DFT results

Crystal	Space group	Theory	Mean sound velocity (Debye average) [km/s]	Fastest elastic wave speed in any crystal direction [km/s]	Speed of the slowest acoustic mode in its slowest direction [km/s]	Polycrystalline specific acoustic impedance ρv_L [MRayl]	Minimum lattice thermal conductivity at 300 K (Cahill model) [W/m·K]
NdAgTe2	P21212	DFT (r2SCAN)	1.88	3.36	1.41	21.1	0.35
RbSrBiO3	P63	DFT (r2SCAN)	2.28	4.40	1.55	21.6	0.56